DFT results

According to MACE-MPA-0 (machine-learned potential), GeZr3O8 in P-4m2, no. 115 has a volume of the conventional unit cell (12 atoms) of 137.9 Å³ and a volume per atom of 11.49 Å³.
At the DFT (PBEsol) level, Ta2C in Pbcn, no. 60 shows a volume of the conventional unit cell (Z = 4) of 163.2 Å³.
At the DFT (PBEsol) level, CoPtNi2Si4 in Pm shows a volume of the conventional unit cell (8 atoms) of 99.82 Å³ and a volume per atom of 12.48 Å³.
At the DFT (PBEsol) level, AlGaN2 in Pmmn, no. 59 shows a volume of the conventional unit cell (8 atoms) of 70.77 Å³.
At the AM05 level, V2Ti in I4/mmm, no. 139 shows a volume of the conventional unit cell of 85.05 Å³ and a number of formula units Z of 2.
At the r2SCAN meta-GGA level, Mg6V4O21As2 in C2/m, no. 12 shows a volume of the conventional unit cell of 790.7 Å³, a number of formula units Z of 2 and a volume per atom of 11.98 Å³.
At the MACE-MPA-0 (machine-learned potential) level, half-Heusler NiLuSb shows a volume of the conventional unit cell of 244.9 Å³ and a number of atoms in the cell of 12.
At the vdW-DF-cx level, A-type Pr2O3 shows a volume of the conventional unit cell (Z = 1) of 78.20 Å³.
At the r2SCAN meta-GGA level, TaMn2Fe5 in I4/mmm shows a volume of the conventional unit cell of 207.4 Å³ and a number of atoms in the cell of 16.
At the r2SCAN meta-GGA level, PdNb8Ge2Sb4 in I-42m, no. 121 shows a volume of the conventional unit cell of 558.3 Å³, a number of atoms in the cell of 30 and a volume per atom of 18.61 Å³.
At the r2SCAN meta-GGA level, Ir2O3 in R-3c, no. 167 shows a volume of the conventional unit cell (hexagonal axes, 30 atoms) of 329.8 Å³.
According to DFT (PBEsol), chalcopyrite CuTlSe2 has a volume of the conventional unit cell (Z = 4) of 402.6 Å³.
At the HSE06 hybrid DFT level, GaCd2AgO4 in I-42m, no. 121 shows a volume of the conventional unit cell of 239.3 Å³ and a number of atoms in the cell of 16.
At the r2SCAN meta-GGA level, AuRbF2 in I4/mcm, no. 140 shows a volume of the conventional unit cell (16 atoms) of 322.2 Å³.
At the SevenNet-0+D3(BJ) (machine-learned potential) level, HgCd3Se4 in Cm, no. 8 shows a volume of the conventional unit cell of 464.4 Å³ and a number of formula units Z of 2.
According to r2SCAN meta-GGA, Ru2LaPN in Cmcm, no. 63 has a volume of the conventional unit cell of 304.0 Å³ and a number of atoms in the cell of 20.